DFT results

According to DFT (r2SCAN), Ca3Au2Al7 (space group R-3m) has a R at λ = 450 nm of 57 %, a R at λ = 550 nm of 58 %, a R at λ = 633 nm of 63 % and a R at λ = 650 nm of 63 %.
At the DFT (r2SCAN) level, monoclinic YMg11Pt (space group C2/m) shows a R at λ = 450 nm of 72 %, a R at λ = 550 nm of 69 %, a R at λ = 633 nm of 71 % and a R at λ = 650 nm of 72 %.
According to DFT (r2SCAN), hexagonal Ti4GaPN2 (space group P-6m2) has a R at λ = 450 nm of 54 %, a R at λ = 550 nm of 56 %, a R at λ = 633 nm of 53 % and a R at λ = 650 nm of 52 %.
At the DFT (r2SCAN) level, orthorhombic TaRhAu2 (space group Pmma) shows a R at λ = 450 nm of 55 %, a R at λ = 550 nm of 52 %, a R at λ = 633 nm of 52 % and a R at λ = 650 nm of 52 %.
According to DFT (r2SCAN), hexagonal Sr2Rh12Si7 (space group P-6) has a R at λ = 450 nm of 52 %, a R at λ = 550 nm of 54 %, a R at λ = 633 nm of 56 % and a R at λ = 650 nm of 57 %.
At the DFT (r2SCAN) level, Ca2Rh2Bi (space group C2/c) shows a R at λ = 450 nm of 49 %, a R at λ = 550 nm of 51 %, a R at λ = 633 nm of 51 % and a R at λ = 650 nm of 51 %.
At the DFT (r2SCAN) level, LaYAgZn (space group F-43m) shows a R at λ = 450 nm of 52 %, a R at λ = 550 nm of 44 %, a R at λ = 633 nm of 51 % and a R at λ = 650 nm of 53 %.
At the r2SCAN+rVV10 level, monoclinic Rb2Cu2ZrSe4 (space group C2/m) shows a R at λ = 450 nm of 24 %, a R at λ = 550 nm of 28 %, a R at λ = 633 nm of 34 % and a R at λ = 650 nm of 35 %.
According to DFT (r2SCAN), orthorhombic Ta3AlN (space group Cmcm) has a R at λ = 450 nm of 51 %, a R at λ = 550 nm of 54 %, a R at λ = 633 nm of 56 % and a R at λ = 650 nm of 56 %.
At the DFT (r2SCAN) level, orthorhombic SrNiAl3 (space group Pnma) shows a R at λ = 450 nm of 55 %, a R at λ = 550 nm of 51 %, a R at λ = 633 nm of 53 % and a R at λ = 650 nm of 52 %.
According to DFT (r2SCAN), monoclinic LaNi8P2 (space group C2/m) has a R at λ = 450 nm of 52 %, a R at λ = 550 nm of 56 %, a R at λ = 633 nm of 59 % and a R at λ = 650 nm of 60 %.
According to DFT (r2SCAN), Hf3Ti7Ga3Sb3 (space group P-62m) has a R at λ = 450 nm of 43 %, a R at λ = 550 nm of 53 %, a R at λ = 633 nm of 55 % and a R at λ = 650 nm of 55 %.
At the DFT (r2SCAN) level, monoclinic Sr4Pd2Ag5 (space group P2/m) shows a R at λ = 450 nm of 47 %, a R at λ = 550 nm of 53 %, a R at λ = 633 nm of 52 % and a R at λ = 650 nm of 52 %.
At the DFT (r2SCAN) level, monoclinic Ca8NiAu2 (space group C2/m) shows a R at λ = 450 nm of 62 %, a R at λ = 550 nm of 65 %, a R at λ = 633 nm of 66 % and a R at λ = 650 nm of 66 %.
According to DFT (r2SCAN), hexagonal CoNi7 (space group P-6m2) has a R at λ = 450 nm of 67 %, a R at λ = 550 nm of 71 %, a R at λ = 633 nm of 72 % and a R at λ = 650 nm of 72 %.
According to DFT (r2SCAN), tetragonal NdIr4B4 (space group P42/n) has a R at λ = 450 nm of 45 %, a R at λ = 550 nm of 48 %, a R at λ = 633 nm of 48 % and a R at λ = 650 nm of 48 %.